Simulation summary

With r²SCAN+rVV10, we obtain for germanous oxide (GeO) (Pmn2_1) a frequency of the lowest Γ-point optical mode (negative values denote imaginary frequencies) of 108.5 cm^-1. With DFT (PBEsol), we obtain for Sc4Au3Cd (R-3m) (at 3 GPa) a frequency of the lowest Γ-point optical mode (negative values denote imaginary frequencies) of 29.83 cm^-1. Calculations on K2SCl4 (I4/mmm) with PBE0 yield a frequency of the lowest Γ-point optical mode (negative values denote imaginary frequencies) of 55.43 cm^-1. Calculations on In3Ga2Al2P7 (R3m) with PET-OMat-S (machine-learned potential) yield a frequency of the lowest Γ-point optical mode (negative values denote imaginary frequencies) of 35.81 cm^-1.